DFT results

Sc0.25Ti0.75Au4 (#87), random solid solution; DFT (r2SCAN); mean nearest neighbour distances (Ti–Au) 2.87 Å; mean nearest neighbour distances (Sc–Au) 2.90 Å
Bi2NiAlO6 (#146), at 300 K; r2SCAN+U; cubic forces at classical thermal displacements percent of harmonic 16; four phonon percent of heat carrying phonons scattering 6; tunnelling percent of conductivity 8
spinel Ni3O4; DFT (r2SCAN); net moment 0.00 μB per atom
Bi2Se2S (#166); r2SCAN+rVV10; lattice thermal conductivity in its best direction at 300 K by the Boltzmann equation in r2SCAN 3.06 W/(m K)
AgPb2Nb3O10 (#8); HSEsol; theoretical band gap with spin-orbit coupling 1.57 eV; density 7.33 g/cm³
Si covered by a-Si0.6Ga0.4O1.8; dielectric-dependent PBE0 (remark: a learned potential made the glass; this method failed its lab check); theoretical insulator gap 7.314 eV
Y8Au3Te4Se (#166); r2SCAN+rVV10; permittivity at 633 nm (ε1) 3.1; permittivity at 633 nm (ε2) 5.4
LaScAl4 (#51); DFT-PBEsol; density of states within about 0.4 eV of the Fermi level 0.567 states/eV per atom
SrNi4Sb12 (#204); DFT (r2SCAN); field gradient Vzz (Sr) 0.00 ×10²¹ V/m²; field gradient Vzz (Ni) -0.76 ×10²¹ V/m²; field gradient's asymmetry (Ni) 0.00; quadrupole coupling size (Ni) 2.99 MHz; highest NQR line (Ni) 1.50 MHz; field gradient Vzz (Sb) -8.60 ×10²¹ V/m²
Ni(001) on Mg-ended KMgF3(001) (cubic perovskite structure); r2SCAN+rVV10 (remark: this method failed a lab check: a work of adhesion's change between two substrates); work of separation 0.62 J/m²; work of adhesion (at most twice the metal's surface energy) 0.62 J/m²; contact angle 142 degrees
KGaI4 (#14); r2SCAN+rVV10 shifted to the HSE06 gap; onset of direct absorption at 1 per μm 3.73 eV; theoretical onset above band gap 0.18 eV; onset of direct absorption at 10 per μm 4.02 eV; direct absorption at 589 nm 0.00 per μm; efficiency of an ideal solar cell 0.5 μm thick by direct absorption 0.5 %
Sr3Sn2O7 (#63), gap: own; MPB, on r2SCAN; shortest wavelength at which a waveguide's dispersion is anomalous 724 nm